NbVO5 (space group Ama2) by DFT-r2SCAN -> formation energy referenced to the Cc phases of V2O5 and Nb2O5 -31.37 meV/atom